Simulation summary

SnSe in I4/m, tetragonal (+1.6% biaxial strain in the (001) plane, other dimensions held) was studied in PET-OMat-S (machine-learned potential), where its energy relative to the unstrained structure equals 0.865 meV per atom and its average in-plane stress (σxx + σyy)/2 (tensile > 0) equals 0.237 GPa. CuFeCoSnGe in Pmma (spins up-down-up-down) was studied in GGA-PBEsol, where its net magnetization equals 0.0 Bohr magnetons per atom. Fe2Al3 in P-3m1, trigonal was studied in r²SCAN (remark: not the ground state; without LO-TO splitting), where its highest phonon wavenumber at q = 0 (without LO–TO splitting) equals 400 cm^-1. Nb6MnAs2 in P-62m was studied in r²SCAN, where its elastic modulus c11 equals 308 GPa, its elastic modulus c12 equals 144 GPa, its elastic modulus c13 equals 120 GPa, its elastic modulus c33 equals 260 GPa and its elastic modulus c44 equals 87.5 GPa.